Calculated properties

[DFT (PBE)] trigonal Nd2O2Se (space group P-3m1, #164): volume of the conventional unit cell (5 atoms) = 98.95 Å³
[DFT (r2SCAN)] Cd3BeS4 (space group I-42m): conventional cell volume (16 atoms) = 353.0 Å³